First-principles data

Task: estimate the r2SCAN+rVV10 result for a-B$_{0.6}$N$_{0.34}$H$_{0.06}$ (density 2.889 g/cm³) (remark: a learned potential made the glass).
Answer: Young modulus 502.880 GPa, mean coordination number 4.278, mean bond distance 1.619 Å, formation energy per atom -0.516 eV/atom and pressure 8.768 GPa

Task: estimate the PET-MAD-S 1.6 (machine-learned potential) result for Al$_2$CdZn$_2$ (space group I4/mmm).
Answer: lowest zone-center optical phonon frequency (negative if imaginary) 40.66 cm-1

Task: estimate the r²SCAN result for CrBON (space group Pmc21) (at 300 K).
Answer: κ$_{lat}$ 24 W/mK, phonon thermal conductivity of the isotopically pure crystal 25 W/mK, lattice thermal conductivity including grain-boundary scattering (100 nm grains) 18 W/mK, lattice thermal diffusivity 8.3 mm²/s, constant-volume heat capacity 2.95 MJ/(m³ K) and heat-capacity-weighted anharmonic phonon linewidth as a percentage of frequency 1.4

Task: estimate the r²SCAN result for AlInO (space group P2$_1$/c).
Answer: density ρ 5.15 g/cc, formation energy ΔE$_{cp}$ relative to the most competing phases 80 meV/atom, cohesive energy 4.70 eV/atom and DOS at E$_F$ 0.09 per eV per atom